Computed values

Crystal, Functional, Scattering efficiency of the strongest Raman line [×10⁻⁹ per cm per sr], Total Raman scattering efficiency [×10⁻⁹ per cm per sr], Orientationally averaged clamped-ion permittivity
cubic ScF3, DFT (r2SCAN), 0, 0, 2.12